Within optPBE-vdW, hexagonal Ga2Mn (P6/mmm, #191) is found to have a cell volume (3 atoms) of 47.28 Å³.

Within BLYP, Fe2NiPd (Cmmm) is found to have a conventional cell volume (Z = 2) of 106.5 Å³.

trigonal Al3GaN3As (P3m1, #156) was studied in SCAN+rVV10, where its unit cell volume (8 atoms) equals 104.4 Å³.

Within HSE06, monoclinic SnFe2CdAg4O8 (C2/m, #12) is found to have a unit cell volume (Z = 2) of 438.4 Å³.

hexagonal GaAgS2 (P-6m2, #187) was studied in r2SCAN+D3(BJ), where its conventional cell volume equals 182.4 Å³ and its number of atoms in the cell equals 8.

Within SOGGA, cubic MnWVGe (F-43m, #216) (remark: not the ground state; doubtful) is found to have a volume of the conventional unit cell of 209.3 Å³, a number of formula units Z of 4 and a volume per atom of 13.08 Å³.

Within HSE06, tetragonal Fe2TaZr (P4/mmm, #123) (remark: doubtful) is found to have a unit cell volume (4 atoms) of 66.75 Å³.

Within PBEsol, orthorhombic Ni2Sc2Si (Immm, #71) is found to have a conventional cell volume of 149.8 Å³ and a number of atoms in the cell of 10.